LDA run on tetragonal UPS (space group P4/nmm, #129) finished: total magnetic moment = 1.92 μB/formula unit
r²SCAN+rVV10 run on monoclinic CsAlSe2 (space group C2/c, #15) finished: magnetic moment = 0.00 μB per formula unit
AM05 run on monoclinic Fe3Pt5 (space group Pm, #6) (remark: another spin order may be lower) finished: total magnetization per formula unit = 9.89 Bohr magnetons
PBE run on monoclinic MgScO(BO3) (space group C2/m, #12) finished: magnetic moment per formula unit = 0.00 μB
r²SCAN+rVV10 run on monoclinic CaY2Te4 (space group C2/m, #12) finished: net moment per formula unit = 0.00 μB
r²SCAN+U run on triclinic NiSnF4 (space group P-1, #2) finished: net magnetic moment = 0.00 μB/formula unit
r2SCAN run on trigonal Ta3Pt3WSe6S8 (space group P312, #149) finished: total magnetic moment = 0.00 μB per formula unit
PW91 run on tetragonal MnPtNi6 (space group P4/mmm, #123) (remark: another spin order may be lower) finished: magnetic moment = 6.08 μB per formula unit
r²SCAN+rVV10 run on tetragonal MgZnTe2 (space group I-42d, #122) finished: total spin moment = 0.00 μB/formula unit
r2SCAN run on tetragonal ScMn4Al8 (space group I4/mmm, #139) finished: total spin moment = 0.00 μB/formula unit
PBEsol+SOC run on monoclinic potassium nickel trichloride (space group C2/m, #12) (remark: another spin order may be lower) finished: net moment per formula unit = 2.00 μB
r²SCAN+U run on monoclinic BaSrYWO6 (space group P2, #3) finished: total magnetic moment per formula unit = 1.0 μB
r2SCAN run on orthorhombic BaMn3O4 (space group Cmmm, #65) (remark: doubtful; another spin order may be lower) finished: total magnetization = 11.19 μB per formula unit
r2SCAN run on orthorhombic LaGeH (space group Pnma, #62) finished: magnetic moment per formula unit = 0.00 μB
r²SCAN+rVV10 run on PbSn6GeS8 (space group R3) finished: total spin moment = 0.00 μB/formula unit
r²SCAN+rVV10 run on rhombohedral Li5B2 (space group R-3m, #166) finished: total magnetization per formula unit = 0.00 Bohr magnetons